At the r²SCAN level, Ta2WC2 (tantalum tungsten carbide) (Pnma) shows a net moment per formula unit of 0.00 μB.

At the r²SCAN+U level, NaCrF4 (sodium chromium fluoride) (P21/c) shows a magnetic moment of 0.00 μB per formula unit.

At the r²SCAN+U level, MnVO4 (manganese vanadium oxide) (C2/m) shows a net moment per formula unit of 0.00 μB.

At the r²SCAN+rVV10 level, MgZnSnO4 (magnesium zinc tin oxide) (P4122) shows a total spin moment per formula unit of 0.00 μB.

According to r²SCAN, the Zr-Mo-Al compound Zr2MoAl3 (P63/mmc) has a total magnetic moment per formula unit of 0.85 μB.

According to r²SCAN, 9R-BaMnO3 (R-3m) has a total magnetic moment per formula unit of 0.00 μB.

According to HSE, the Fe-Ir-Ga compound Fe5Ir6Ga (C2/m) (remark: not the ground state) has a M_tot of 21.0 μB per formula unit.

At the HSEsol level, Cu8In4Al4Te15S (P1) shows a M_tot of 0.00 μB per formula unit.

At the r²SCAN level, Ba7ZrN6 (barium zirconium nitride) (Pbcn) shows a net magnetic moment of 0.00 μB per formula unit.

According to r²SCAN+rVV10, Al3C (aluminum carbide) (R-3m) has a net moment of 0.00 μB/formula unit.

At the GGA-PBE level, CrBS3 (R-3) shows a total magnetic moment per formula unit of 0.00 μB.

According to r²SCAN, Mn2Co3Si (P63/mmc) has a net moment of 12.47 μB/formula unit.

According to HSE, CrTi3ZrN5 (chromium titanium zirconium nitride) (I4mm) (remark: another spin order may be lower) has a M_tot of 2.25 μB per formula unit.

According to r²SCAN, the Co-Cu-Al compound Co5Cu2Al7 (Cmmm) (remark: another spin order may be lower) has a total magnetic moment of 3.08 μB per formula unit.

At the r²SCAN level, murashkoite (FeP) shows a magnetic moment of 0.00 μB per formula unit.

At the rev-vdW-DF2 level, Ne63Li (Fm-3m) (remark: the magnetic order is undecided) shows a total magnetic moment of 1.00 μB per formula unit.

According to r²SCAN, LaAuO2 (lanthanum gold oxide) (Pnnm) has a total magnetic moment per formula unit of 0.00 μB.

At the r²SCAN level, Ba7PbTa32O88 (P312) shows a net moment per formula unit of 0.00 μB.

At the LDA (VWN) level, the Co-Al compound CoAl (R-3m) shows a net moment per formula unit of 0.36 μB.

According to r²SCAN, CaLa2Fe3Ru3Ge6 (I-4m2) has a total spin moment per formula unit of 0.00 μB.

According to GGA-PBE, defect chalcopyrite CdAl2S4 (I-4) has a magnetic moment per formula unit of 0.00 μB.

At the r²SCAN level, the Sc-Fe-Cu compound Sc2Fe3Cu (P63/mmc) shows a M_tot of 5.56 μB per formula unit.

According to r²SCAN, LiRaSF (Cmcm) has a magnetic moment of 0.00 μB per formula unit.

At the r²SCAN level, BePdCl6 (beryllium palladium chloride) (P1) shows a magnetic moment of 0.00 μB per formula unit.

According to r²SCAN+U, KMnO(PO4) (Pna21) (remark: the magnetic order is undecided) has a total spin moment per formula unit of 0.00 μB.

According to r²SCAN, SmAgUO5 (samarium silver uranium oxide) (P212121) (remark: 4f moments left out) has a total magnetic moment of 0.00 μB/formula unit.

According to GGA-PBEsol, Mn4FePt3 (Pmmm) (remark: another spin order may be lower) has a total magnetic moment of 16.65 μB per formula unit.

At the r²SCAN+U level, PbMn3(PO4)3 (Imma) shows a total spin moment of 0.00 μB per formula unit.

At the r²SCAN level, TiSnS2 (titanium tin sulfide) (R-3m) shows a total spin moment per formula unit of 0.00 μB.

At the optB86b-vdW level, Pb2HgBr6 (P-31m) shows a total spin moment of 0.00 μB per formula unit.

At the BEEF-vdW level, TiCo3 (R-3m) shows a magnetic moment per formula unit of 2.74 μB.

At the r²SCAN level, Sr2RhO4 (strontium rhodium oxide) (I4/mmm) shows a total magnetic moment per formula unit of 1.13 μB.